Calculated properties

compound	space group	method	result
VMoAs2	P-3m1	GGA-PBEsol	conventional cell volume 60.62 Å³; number of formula units Z 1
Ge₃N₆W	P2₁/m, No. 11	r²SCAN	conventional cell volume 240.8 Å³; number of formula units Z 2; volume per atom 12.04 Å³
Br₃CsCu₂	Cmcm, No. 63	GGA-PBE	conventional cell volume 780.0 Å³; number of atoms in the cell 24; volume per atom 32.50 Å³
CMo₄P₂	P6̄2m, No. 189	GGA-PBE	conventional cell volume 280.5 Å³; number of atoms in the cell 21
MoN₆Nb₂Ta₂Ti	P6̄, No. 174	LDA	conventional cell volume 129.3 Å³; number of atoms in the cell 12
Y2Sc3In3N8	Pmm2	r²SCAN	conventional cell volume 203.0 Å³; number of formula units Z 1
Cl₃MgTl	Pnma, No. 62	r²SCAN+rVV10	conventional cell volume (20 atoms) 500.0 Å³; volume per atom 25.00 Å³
Be₇La₆Mg₅N₂₄P₆	P1, No. 1	HSE06	conventional cell volume (48 atoms) 539.0 Å³
B₂Cu₅O₁₀Sn	P2₁/c, No. 14	r²SCAN+U	conventional cell volume (Z = 4) 740.2 Å³
D022 VPd3	I4/mmm	CHGNet 0.3.0 (machine-learned potential)	conventional cell volume (Z = 2) 118.4 Å³
In3NpBr7	Cm	r²SCAN+rVV10	conventional cell volume (22 atoms) 746.5 Å³
CGe₂Si₇	R3m, No. 160	GFN1-xTB (tight binding)	conventional cell volume (hexagonal axes, Z = 3) 614.4 Å³